{"compound": "CoRu2Al3", "space_group": "P4/mmm, No. 123", "method": "r²SCAN", "remark": "The state that began with all its spins parallel has lost its moments, and lies 16 meV per spin above this order in r2SCAN, which is far less than parallel spins do in the model. So its spins don't follow the model, and none of these values can be relied on", "magnon bandwidth [meV]": 238, "max. magnon speed [km s⁻¹]": 92}
{"compound": "P6/mmm SrPd5(10-10) on I4/mmm Sr2ZnN2(110)", "method": "r²SCAN+rVV10", "remark": "this method failed a lab check: work of separation", "interface separation energy [J/m^2]": 2.19}
{"compound": "TaFeRu2 (111) surface", "space_group": "Fm-3m, No. 225", "system": "terminated by a half layer of Fe, with Ru beneath", "method": "r²SCAN", "out-of-plane displacement of outer iron atoms (positive away from the slab centre) [Å]": -0.17}
{"compound": "Sc3Pt2Ga9", "space_group": "Immm", "method": "r²SCAN", "Sc 3d orbital occupancy per atom": 1.9, "centroid of the occupied Sc 3d PDOS (EF = 0) [eV]": -1.98, "Pt 5d orbital occupancy per atom": 8.9, "centroid of the occupied Pt 5d PDOS (EF = 0) [eV]": -4.10, "Ga 4s orbital occupancy per atom": 1.0, "centroid of the occupied Ga 4s PDOS (EF = 0) [eV]": -7.29}
{"compound": "Ni3Si on Ge(110)", "method": "r²SCAN with HSE06 band edges", "electron barrier height [eV]": 0.581, "hole barrier height [eV]": 0.0717}
{"compound": "ScZn12 on 6H-SiC(000-1)", "method": "r²SCAN", "specific interface energy γi [J/m^2]": 1.78}
{"compound": "YBi(PO4)2", "space_group": "I-4m2, No. 119", "method": "r²SCAN", "total (electronic + ionic) dielectric constant": 14.4}
{"compound": "Cs2RbMgF5", "space_group": "Immm, No. 71", "method": "r²SCAN", "minimum Mg–F interatomic distance [Å]": 2.02, "minimum Cs–F interatomic distance [Å]": 2.92, "minimum Rb–F interatomic distance [Å]": 3.04}
{"compound": "ZrIrPtZn", "space_group": "I-4m2", "method": "GGA-PBEsol", "lowest optical phonon frequency at Γ (imaginary shown as negative) [cm⁻¹]": 122.6, "phonon-limited basal-plane resistivity at 300 K [μΩ cm]": 21.06, "300 K lattice-scattering resistivity along c [μΩ cm]": 4.066, "electron-phonon coupling constant λ": 0.219, "mean free path le of conduction electrons at 300 K [nm]": 15.24}
{"compound": "GeSbS", "space_group": "Pnna, No. 52", "system": "T/K = 600", "method": "r²SCAN+rVV10", "size of cubic forces relative to harmonic forces in per cent for classical thermal motion": 23, "100 × τ_4ph⁻¹/τ_total⁻¹ for heat-carrying modes": 21, "percent of lattice heat conduction due to interband phonon tunneling": 10}
{"compound": "Na2SeO4", "space_group": "Fddd", "system": "at 300 K", "method": "r²SCAN", "lattice thermal conductivity along the a axis within a single 100 nm grain [W/m-K]": 1.4, "κL ∥ b (within one 100 nm grain) [W/m-K]": 1.5, "lattice thermal conductivity along the c axis within a single 100 nm grain [W/m-K]": 1.8}
{"compound": "YMoN3", "space_group": "C2/c, No. 15", "system": "T/K = 300", "method": "r²SCAN", "κL along a [W/m-K]": 5.2, "b-axis lattice thermal conductivity [W/m-K]": 4.2, "c-axis phonon thermal conductivity kph [W/m-K]": 8.3}